DFT (r2SCAN) run on MoZrC₂ (P3m1) finished: unit cell volume = 106.1 Å³, number of atoms in the cell = 8
PBE+U run on Fe2MnAsO6 (R3) finished: conventional cell volume (hexagonal axes, 30 atoms) = 324.9 Å³
PET-OMat-S (machine-learned potential) run on HfMn₂Ni₉ (P4/mmm) finished: cell volume V (Z = 1) = 141.6 Å³
DFT (r2SCAN) run on Sr2Ag3Sn2 (C2/m) finished: cell volume V = 367.4 Å³, number of formula units Z = 2
BEEF-vdW run on WRu₅Al₄ (P4/mmm) finished: cell volume = 139.3 Å³, number of atoms in the cell = 10
DFT-PBEsol run on Re₃N (P-6m2) finished: volume of the conventional unit cell = 48.36 Å³, number of atoms in the cell = 4
PET-MAD-S 1.6 (machine-learned potential) run on α-tungsten trioxide (P4/nmm) finished: conventional cell volume (8 atoms) = 111.1 Å³
DFT (r2SCAN) run on Mn₄AlGeC₂ (P-6m2) finished: cell volume V = 89.36 Å³, number of atoms in the cell = 8
PET-OMAD-S (machine-learned potential) run on Pb5C3Ge2 (R3m) finished: volume of the unit cell (hexagonal axes) = 683.3 Å³, number of atoms in the cell = 30
DFT (r2SCAN) run on SnHgS₂ (R3m) finished: cell volume (hexagonal axes) = 319.3 Å³, number of formula units Z = 3, volume per atom = 26.61 Å³
DFT-PBEsol run on Ba₂Zn₂SiPb (Amm2) finished: cell volume V (12 atoms) = 347.2 Å³
DFT (r2SCAN) run on Na5Y4Si4O16F (I-4) finished: unit cell volume = 720.6 Å³, number of atoms in the cell = 60, volume per atom = 12.01 Å³
PET-OMat-S (machine-learned potential) run on MoGeSi (P2₁/m) finished: unit-cell volume (Z = 4) = 182.1 Å³, volume per atom = 15.18 Å³
EAM (force field) run on PtNi₃ (Pmmm) finished: cell volume V = 46.01 Å³, number of formula units Z = 1
r2SCAN+rVV10 run on LaReN2 (P4/mmm) finished: unit cell volume (4 atoms) = 56.16 Å³
DFT-PBEsol run on In₂AlN₂As (Cm) finished: cell volume (Z = 4) = 418.3 Å³, volume per atom = 17.43 Å³
optB88-vdW run on Au₃NbSeTe₃ (R3m) finished: unit-cell volume (hexagonal axes) = 735.5 Å³, number of formula units Z = 3, volume per atom = 30.65 Å³
PET-OMAD-S (machine-learned potential) run on CsKAuBi (Ama2) finished: cell volume V = 615.0 Å³, number of formula units Z = 4
DFT (r2SCAN) run on AlB₁₂C₆N₁₀ (Amm2) finished: unit cell volume = 1157 Å³, number of formula units Z = 4
DFT (r2SCAN) run on ZrCoSi₃ (Cmmm) finished: cell volume V = 297.0 Å³, number of formula units Z = 4, volume per atom = 14.85 Å³
optB86b-vdW run on germanium carbide (P6₃/mmc) finished: conventional cell volume (4 atoms) = 71.67 Å³
HSE06+D3 run on C₁₄H₁₄I₂N₂OZn (P-1) finished: volume of the unit cell = 859.8 Å³, number of atoms in the cell = 68, volume per atom = 12.64 Å³
DFT (r2SCAN) run on TiWRuAg (P4mm) finished: volume of the unit cell (4 atoms) = 63.62 Å³
DFT (r2SCAN) run on Zr2Pd4In3 (P-3m1) finished: unit cell volume = 165.9 Å³, number of atoms in the cell = 9, volume per atom = 18.43 Å³
DFT (r2SCAN) run on SnNb₆O₁₆ (C2/c) finished: cell volume (92 atoms) = 1144 Å³, volume per atom = 12.44 Å³
DFT (r2SCAN) run on NbRh₂Al (P4/mmm) finished: unit cell volume (4 atoms) = 57.74 Å³, volume per atom = 14.43 Å³
rVV10 run on Hf₂Zr₃Zn (P4/mmm) finished: cell volume (Z = 1) = 131.2 Å³
DFT (r2SCAN) run on SrLa₂SnO₆ (R3) finished: unit-cell volume (hexagonal axes) = 471.8 Å³, number of formula units Z = 3, volume per atom = 15.73 Å³
revPBE run on hexagonal Sc3In (P63/mmc) finished: volume of the unit cell (8 atoms) = 191.2 Å³
DFT (r2SCAN) run on ScAsS (Cmcm) finished: unit cell volume (12 atoms) = 242.4 Å³, volume per atom = 20.20 Å³
DFT (r2SCAN) run on La6Ir3Pt (R3) finished: unit cell volume (hexagonal axes) = 2436 Å³, number of formula units Z = 9
N12 run on Zr2CdN (Cmcm) finished: cell volume V = 265.5 Å³, number of atoms in the cell = 16, volume per atom = 16.59 Å³